{"compound": "KFe2Hg9", "space_group": "P6/mmm", "method": "r2SCAN+rVV10", "remark": "another spin order may be lower", "magnetic moment [μB/formula unit]": 6.06}
{"compound": "cubic ScNi4Sn", "space_group": "No. 216", "method": "DFT-r2SCAN", "magnetic moment [μB/formula unit]": 0.00}
{"compound": "triclinic LaWO5", "space_group": "No. 2", "method": "r2SCAN+rVV10", "remark": "the magnetic order is undecided", "magnetic moment [μB/formula unit]": 0.50}
{"compound": "tetragonal GdAgTe2", "space_group": "No. 113", "method": "r2SCAN+rVV10", "magnetic moment [μB/formula unit]": 0.00}
{"compound": "tetragonal Hf2Co2Pt", "space_group": "No. 127", "method": "DFT-r2SCAN", "magnetic moment [μB/formula unit]": 1.48}
{"compound": "orthorhombic La2NCl3", "space_group": "No. 72", "method": "DFT-r2SCAN", "magnetic moment [μB/formula unit]": 0.00}
{"compound": "orthorhombic Cs2CoSiO4", "space_group": "No. 36", "method": "r2SCAN+U", "magnetic moment [μB/formula unit]": 0.00}
{"compound": "cubic Hf4Co7Ge6", "space_group": "No. 229", "method": "DFT-r2SCAN", "magnetic moment [μB/formula unit]": 0.99}
{"compound": "Y2Ni2O5", "space_group": "Cmcm", "method": "r2SCAN+U", "magnetic moment [μB/formula unit]": 0.00}
{"compound": "orthorhombic SiNF", "space_group": "No. 29", "method": "r2SCAN+D4", "magnetic moment [μB/formula unit]": 0.00}
{"compound": "monoclinic C4H2O2N4Se9", "space_group": "No. 5", "method": "HSE06+D3", "magnetic moment [μB/formula unit]": 0.00}
{"compound": "orthorhombic WO2Cl2", "space_group": "No. 62", "method": "DFT-PBE", "magnetic moment [μB/formula unit]": 0.00}
{"compound": "trigonal Li2Cu3Zn", "space_group": "No. 164", "method": "DFT-r2SCAN", "magnetic moment [μB/formula unit]": 0.00}
{"compound": "trigonal ReAu5Bi6Sb6", "space_group": "No. 147", "method": "DFT-r2SCAN", "magnetic moment [μB/formula unit]": 0.00}
{"compound": "tetragonal Ag2Cu2O3", "space_group": "No. 141", "method": "DFT-r2SCAN", "remark": "doubtful; other calculations of this phase find no net moment", "magnetic moment [μB/formula unit]": 1.98}
{"compound": "C14 ScFe2", "method": "DFT-PBE", "magnetic moment [μB/formula unit]": 2.64}
{"compound": "GaMoO3", "space_group": "R3m", "method": "r2SCAN+U", "magnetic moment [μB/formula unit]": 0.00}
{"compound": "cubic MoRe", "space_group": "No. 221", "method": "DFT-r2SCAN", "magnetic moment [μB/formula unit]": 0.00}
{"compound": "tetragonal CrTi2O6", "space_group": "No. 136", "method": "r2SCAN+U+rVV10", "magnetic moment [μB/formula unit]": 2.00}
{"compound": "triclinic Na4VF7", "space_group": "No. 1", "method": "PBE+U", "remark": "another spin order may be lower", "magnetic moment [μB/formula unit]": 2.00}
{"compound": "orthorhombic Ta3W8N18", "space_group": "No. 38", "method": "DFT-r2SCAN", "magnetic moment [μB/formula unit]": 0.00}
{"compound": "orthorhombic FeAlGe", "space_group": "No. 70", "method": "DFT-r2SCAN", "magnetic moment [μB/formula unit]": 1.75}
{"compound": "Ba6IrIn2", "space_group": "P21/c", "method": "DFT-r2SCAN", "magnetic moment [μB/formula unit]": 3.0}
{"compound": "orthorhombic ReZrSe4", "space_group": "No. 65", "method": "DFT-r2SCAN", "remark": "another spin order may be lower", "magnetic moment [μB/formula unit]": 1.87}
{"compound": "tetragonal LaSbS", "space_group": "No. 139", "method": "DFT-r2SCAN", "magnetic moment [μB/formula unit]": 0.00}
{"compound": "tetragonal BaFe2PbO6", "space_group": "No. 123", "method": "DFT-r2SCAN", "magnetic moment [μB/formula unit]": 7.80}
{"compound": "cubic LiGdIrH6", "space_group": "No. 216", "method": "DFT-r2SCAN", "remark": "the magnetic order is undecided", "magnetic moment [μB/formula unit]": 0.00}
{"compound": "monoclinic MgCr5Te3Se5", "space_group": "No. 8", "method": "DFT-PBEsol", "remark": "another spin order may be lower", "magnetic moment [μB/formula unit]": 16.00}
{"compound": "monoclinic CoNiRh", "space_group": "No. 11", "method": "DFT-r2SCAN", "magnetic moment [μB/formula unit]": 3.65}
{"compound": "cubic V3MnCo4", "space_group": "No. 229", "method": "r2SCAN+rVV10", "magnetic moment [μB/formula unit]": 9.74}
{"compound": "monoclinic Zr2Cr4Co3C3", "space_group": "No. 15", "method": "DFT-r2SCAN", "magnetic moment [μB/formula unit]": 9.19}
{"compound": "rhombohedral NiRhZnAl", "space_group": "No. 160", "method": "DFT-r2SCAN", "magnetic moment [μB/formula unit]": 0.15}